Simulation summary

DFT-r2SCAN run on YPdAu [Cmcm] finished: unit cell volume = 242.5 Å³, number of atoms in the cell = 12, volume per atom = 20.21 Å³
r2SCAN+rVV10 run on rhombohedral MoBr₃ [R3̄c] finished: unit cell volume (hexagonal axes) = 626.4 Å³, number of atoms in the cell = 24